First-principles data

Compound  Symmetry  Theory  Remark  Result
Pm6NiBr10  P-1  r2SCAN+rVV10  4f levels left out  energy above hull 0.0 meV/atom; density 5.22 g/cm³
rhombohedral Na4S8Sm3Tm  No. 166  r2SCAN meta-GGA  -  energy above hull 4 meV/atom; density 4.32 g/cm³
tetragonal Br6Cs3Sb  No. 84  r2SCAN+rVV10  -  energy above hull 0.0 meV/atom; cohesive energy 2.96 eV/atom; density 4.40 g/cm³; formation energy with spin-orbit coupling -1.557 eV/atom
Fr3SiSe3  C2/m  r2SCAN+rVV10  -  energy above hull 0.0 meV/atom; density 5.65 g/cm³; formation energy with spin-orbit coupling -1.208 eV/atom
rhombohedral BiNaO6Sr3  No. 167  r2SCAN meta-GGA  -  energy above hull 0.0 meV/atom; cohesive energy 4.68 eV/atom; density 5.84 g/cm³; formation energy with spin-orbit coupling -2.294 eV/atom
orthorhombic La2S5Ti  No. 62  r2SCAN meta-GGA  -  energy above hull 17 meV/atom; cohesive energy 5.53 eV/atom; density 4.77 g/cm³
LaWO4F  C2/m  r2SCAN meta-GGA  -  energy above hull 39 meV/atom; cohesive energy 6.59 eV/atom; density 5.13 g/cm³; formation energy with spin-orbit coupling -3.134 eV/atom
rhombohedral Cr3Na3O8Sn  No. 166  r2SCAN+U  -  energy above hull 45 meV/atom; density 4.59 g/cm³; formation energy with spin-orbit coupling -2.166 eV/atom
CaHBr2  C2/m  r2SCAN+rVV10  -  energy above hull 18 meV/atom; cohesive energy 3.59 eV/atom; density 3.15 g/cm³
tetragonal Ge2Li2NbRu2Ta  No. 115  r2SCAN meta-GGA  -  energy above hull 0.0 meV/atom; cohesive energy 5.21 eV/atom; density 9.38 g/cm³; formation energy with spin-orbit coupling -0.469 eV/atom
cubic CuF6RhTl2  No. 225  r2SCAN meta-GGA  -  energy above hull 41 meV/atom; cohesive energy 3.68 eV/atom; density 7.92 g/cm³; formation energy with spin-orbit coupling -1.767 eV/atom
orthorhombic Cl2Cs2F2Pd  No. 65  r2SCAN+rVV10  -  energy above hull 2 meV/atom; cohesive energy 3.54 eV/atom; density 4.21 g/cm³